Compound, Space group, Method, Result
AgAlS4Zn2, I-42m, r2SCAN meta-GGA, cell volume (16 atoms) 325.6 Å³
BaSn2Bi, Cm, DFT (PBEsol), cell volume 996.5 Å³; number of formula units Z 8
CoAl2O4, Fd-3m, CHGNet 0.3.0 (machine-learned potential), cell volume (Z = 8) 548.7 Å³
AlFeGa4, I4/mcm, DFT (PBEsol), cell volume 365.9 Å³; number of atoms in the cell 24
Si4W3, I4/mmm, DFT-LDA, cell volume (14 atoms) 188.3 Å³
CaTaO3, I4/mcm, SevenNet-0 (machine-learned potential), cell volume (Z = 4) 253.4 Å³; volume per atom 12.67 Å³
LiGaO2, P4/mmm, PBEsol+D3(BJ), cell volume (4 atoms) 33.09 Å³; volume per atom 8.273 Å³
2H-Se2W, -, optB88-vdW, cell volume 127.8 Å³; number of atoms in the cell 6